Calculated properties

compound & symmetry & functional & unit-cell volume [Å³] & number of formula units Z & volume per atom [Å³] \\
\hline
orthorhombic Al$_3$Ca$_2$ & Fdd2 & DFT (r2SCAN) & 978.5 & 8 & 24.46 \\